Simulation summary

| Formula | Symmetry | System | Functional | Result |
|---|---|---|---|---|
| Tl(0001) on BaWO4(101) (scheelite structure) | - | - | r2SCAN+rVV10 with HSE06 band edges | Schottky barrier to the conduction band 2.40 eV |
| TaW₅Mo | Fmm2 | (001) plane strained biaxially by -1.5% | EAM (force field) | cell volume per atom 15.8 Å^3/atom |